First-principles data

At the r²SCAN+rVV10 level, Cs2RbYBr6 (P21/c) shows a size of the Rb NMR quadrupolar coupling C_Q of 4.32 MHz, a highest Rb NQR frequency of 2.25 MHz, an EFG V_zz (Y) of 0.88 ×10²¹ V/m² and an EFG asymmetry (Y) of 0.45. According to r²SCAN, Ti5Fe3 (P4/mmm) has a modulus of elasticity in shear of 83 GPa and a tensile modulus of 212 GPa. At the PBEsol level, Sc₄Fe₃Ru (Im-3m) shows a density of 6.157 g/cm^3, an average nearest-neighbor distance of 2.698 Å, a lattice parameter along the a axis of 6.231 Å, an average distance between Fe and its 8 nearest neighbours of 2.698 Å and an average distance between Ru and its 8 nearest neighbours of 2.698 Å. At the r²SCAN level, Ba₃Ge₅ (Cmcm) shows a ħω_p,a of 2.1 eV, a ħω_p,b of 2.2 eV and a c-axis plasma frequency of 2.4 eV. According to r²SCAN, Hg2Zn3S2Te3 (R3m) (-0.5% biaxial strain in the (10-10) plane) (remark: without LO-TO splitting) has a top zone-centre optical mode of 319 cm-1. At the PET-OMat-S (machine-learned potential) level, the (010) surface of RbK2I3 (Immm) (10.7 Å film) shows an E_surf of 0.07 J/m². According to r²SCAN, Sc₅Sn₂Ge₂ (Cmce) has an unscreened Drude plasma energy of 2.46 eV, a lowest of the three principal unscreened plasma energies of 1.77 eV, a lowest-energy plasmon of 15.11 eV, a solar absorptance of an opaque sample of 50 %, a visible light transmittance of a 10 nm film of 31 % and a hyperbolic bandwidth of 0.00 eV. According to PBEsol, Fe₂CoIr₆ (P-31m) (+1.5% (0001) biaxial strain) (remark: without LO-TO splitting) has a top zone-centre optical mode of 288 cm-1. According to r²SCAN, Cu₂MnTe₂ (P-3m1) has a net magnetic moment μ of 0.00 μ_B/atom. According to r²SCAN + spin-orbit coupling, antiperovskite Dy₃AlC (remark: The undoped crystal's own electrons and holes change the coefficient by 10 μV/K or more up to 10²⁰ per cm³ at 300 K, up to 10²¹ at 600 K and up to 10²¹ at 900 K, and the second set's often at heavier doping and lower temperature too. Those values, of which some even have their sign reversed, hang on the overlap, and on giving electrons and holes the same relaxation time. r2SCAN can close a real gap. In the DFT code and without spin-orbit coupling, HSE06 gives these bands no gap) has a thermopower of the undoped material at room temperature assuming DOS-proportional scattering of -16 uV/K, a thermopower of the undoped material at 600 K assuming DOS-proportional scattering of -25 uV/K and a thermopower of the undoped material at 900 K assuming DOS-proportional scattering of -45 uV/K. At the r²SCAN+rVV10 level, Cs₃Ag₂PuCl₉ (P-3m1) shows a Pu-projected spin moment magnitude from a calculation with spin-orbit coupling of 3.94 Bohr magnetons. According to HSE06, davemaoite (CaSiO₃) (Pm-3m) (+1.5% (110) biaxial strain) has a computed band gap of 5.47 eV. At the HSE06 level, Tl₂SeBr₄Cl₂ (I4/mmm) shows a computed smallest direct gap of 2.70 eV, a computed band gap with SOC of 2.36 eV and a computed SOC-corrected minimum direct gap of 2.63 eV. According to r²SCAN, Na₂ScNpS₄ (P2/m) has a mean atomic volume of 22.1 Å³ per atom. According to r²SCAN + spin-orbit coupling, valence-band holes in Ag₂CdSiSe₂S₂ (Fmm2) (remark: The undoped crystal's own electrons and holes change the coefficient by 10 μV/K or more up to 10¹⁸ per cm³ at 900 K, and the second set's often at heavier doping and lower temperature too. Those values hang on the gap, and on giving electrons and holes the same relaxation time. r2SCAN usually makes a gap too narrow. HSE06 gives these bands a gap of 1.54 eV) has a thermoelectric power at 900 K and a carrier density of 1e+18 cm⁻³ of 568 uV/K, a thermoelectric power at 900 K and a carrier density of 1e+19 cm⁻³ of 506 uV/K, a thermoelectric power at 900 K and a carrier density of 1e+20 cm⁻³ of 312 uV/K and a thermoelectric power at 900 K and a carrier density of 1e+21 cm⁻³ of 134 uV/K. At the r²SCAN level, Au₄Bi (Imma) shows a hyperbolic bandwidth of 0.00 eV and an average interband ε₂ between 800 and 2500 nm of 52. At the r²SCAN level, MgZrIn (Amm2) shows an average interband ε₂ between 800 and 2500 nm of 31. At the r²SCAN with HSE06 band edges level, Tb replacing Ca (Tb_{Ca}) in CaAl₄S₇ (Pmn2₁) (Δμ at the growth limit of lowest defect ΔH_f) shows an E_form at the VBM (q = +1) of -2.05 eV, an E_form at the VBM (q = 0) of 1.50 eV and an E_form at the VBM (q = -1) of 5.44 eV. According to r²SCAN+rVV10, Fr₃Sn₂Br₉ (P-3m1) has a density of states at the Fermi level with spin-orbit coupling of 0.02 per eV per atom. According to r²SCAN+U, Co₂VO₃(PO₄) (Cm) has a K_0 of 128 GPa. According to r²SCAN, ThAu2In (Fm-3m) has an average atomic basin volume of thorium from Bader analysis of 21.1 Å³, an average atomic basin volume of gold from Bader analysis of 24.8 Å³ and an average atomic basin volume of indium from Bader analysis of 20.5 Å³. At the r²SCAN level, TlSn(SO4)2 (R-3) shows an EFG V_zz (Tl) of 6.38 ×10²¹ V/m², an EFG asymmetry (Tl) of 0.00, an EFG V_zz (Sn) of -1.37 ×10²¹ V/m², an EFG asymmetry (Sn) of 0.00, an EFG V_zz (S) of -2.66 ×10²¹ V/m² and an EFG asymmetry (S) of 0.00. At the HSE06 level, ordered GaP₀.₇₅As₀.₁₂₅Sb₀.₁₂₅ (Amm2) shows a computed widest gap in the density of states around E_F of 1.540 eV and a computed occupied-unoccupied gap of 1.540 eV. According to r²SCAN+U, CuMg₃₀MnO₃₂ (P4/mmm) has a hull distance of 17 meV per atom and a density of 3.77 g/cm^3.